First-principles data

With r²SCAN+SOC, we obtain for the (10-10) hexagonal Hf6ZnSn2 surface [P-62m] (19.8 Å film) a density of states N(E) averaged over approximately EF ± 0.2 eV of 0.854 states/eV per atom.
Calculations on tetragonal CuInSiTe4 [I-4] with DFT (r2SCAN) yield a lowest ω_opt(Γ) (< 0 if imaginary) of 53.37 cm-1.
With r²SCAN+U+rVV10 shifted to the HSE06 gap, we obtain for monoclinic Cr2BrCl3 [Pm] a lowest photon energy with direct absorption coefficient α_dir ≥ 1 μm⁻¹ of 3.30 eV, a calculated E_onset − Eg of 0.14 eV, a lowest photon energy with direct absorption coefficient α_dir ≥ 10 μm⁻¹ of 5.77 eV, an absorption coefficient at 589 nm from direct transitions of 0.00 per μm and an ideal solar cell efficiency η (thickness L = 0.5 μm, direct absorption) of 2.1 %.
With r²SCAN+U, we obtain for La5Co3NbO13 [P21] a heat of formation of -3.02 eV atom⁻¹.
Calculations on monoclinic Ag3Au3Sn2 [C2/m] with DFT (r2SCAN) yield a volume per atom of 19.3 Å^3/atom.
With DFT (r2SCAN), we obtain for orthorhombic SrAg6In6 [Immm] a plasma energy ħω_p of 4.87 eV, an rms band velocity at the Fermi level of 7.68 ×10⁵ m/s, a ρ0λ product of 17.2 ×10⁻¹⁶ Ω m², a lowest plasma frequency ωp of 4.37 eV, a maximum plasma energy ħω_p of 5.45 eV and a resistivity × MFP along the best axis of 14.3 ×10⁻¹⁶ Ω m².
Calculations on Na2BiInTe4 [P2/m] with r²SCAN+rVV10 yield an electric field gradient Vzz at Bi of 3.72 ×10²¹ V/m², a Bi-site field-gradient asymmetry parameter of 0.01, an unsigned quadrupole coupling constant (QCC) of Bi of 38.0 MHz, a highest nuclear quadrupole resonance frequency of bismuth of 6.33 MHz, an electric field gradient Vzz at In of -0.63 ×10²¹ V/m² and an In-site field-gradient asymmetry parameter of 0.49.
With DFT (r2SCAN), we obtain for monoclinic Cs2Na3H5 [C2/m] a lowest ω_opt(Γ) (< 0 if imaginary) of 47.70 cm-1, an orientationally averaged electronic relative permittivity εr,∞ of 3.024 and a zero-frequency electronic refractive index (directional average) of 1.739.